formula, space group, functional, remark, result
orthorhombic Ag₃SbS₄, #31, HSE06+SOC, -, ratio of a-axis electrical conductivity to relaxation time at 900 K without doping 0.0036 ×10¹⁸ per Ω m s; b-axis electrical conductivity per relaxation time σ/τ of the undoped material at 900 K 0.0032 ×10¹⁸ per Ω m s; relaxation-time-normalized electrical conductivity of the undoped crystal parallel to the c axis at 900 K 0.0034 ×10¹⁸ per Ω m s
orthorhombic CuAlSnS₄, #74, r²SCAN+SOC, "The undoped crystal's own electrons and holes change the coefficient by 10 μV/K or more up to 10¹⁸ per cm³ at 600 K and up to 10¹⁹ at 900 K, and the second set's often at heavier doping and lower temperature too. Those values, of which some even have their sign reversed, hang on the gap, and on giving electrons and holes the same relaxation time. r2SCAN usually makes a gap too narrow. HSE06 gives these bands a gap of 1.46 eV", undoped conductivity σ divided by scattering time τ at 600 K 0.0046 ×10¹⁸ per Ω m s; undoped conductivity σ divided by scattering time τ at 900 K 0.12 ×10¹⁸ per Ω m s
monoclinic Cu₂CdGeSe₂S₂, #5, r²SCAN+SOC, "The undoped crystal's own electrons and holes change the coefficient by 10 μV/K or more up to 10¹⁸ per cm³ at 600 K and up to 10¹⁹ at 900 K, and the second set's often at heavier doping and lower temperature too. Those values, of which some even have their sign reversed, hang on the gap, and on giving electrons and holes the same relaxation time. r2SCAN usually makes a gap too narrow. HSE06 gives these bands a gap of 1.18 eV", "relaxation-time-normalized conductivity at 300 K (undoped, third-highest principal value) 0.00031 ×10¹⁸ per Ω m s; relaxation-time-normalized conductivity at 600 K (undoped, third-highest principal value) 0.065 ×10¹⁸ per Ω m s; relaxation-time-normalized conductivity at 900 K (undoped, third-highest principal value) 0.48 ×10¹⁸ per Ω m s"
tetradymite-type Sb₂Te₂Se, -, r²SCAN+SOC, "The undoped crystal's own electrons and holes change the coefficient by 10 μV/K or more up to 10¹⁸ per cm³ at 300 K, up to 10¹⁹ at 600 K and up to 10²⁰ at 900 K, and the second set's often at heavier doping and lower temperature too. Those values hang on the gap, and on giving electrons and holes the same relaxation time. r2SCAN usually makes a gap too narrow. HSE06 gives these bands a gap of 0.03 eV", undoped conductivity σ divided by scattering time τ at 300 K 0.081 ×10¹⁸ per Ω m s; undoped conductivity σ divided by scattering time τ at 600 K 0.61 ×10¹⁸ per Ω m s; undoped conductivity σ divided by scattering time τ at 900 K 2.1 ×10¹⁸ per Ω m s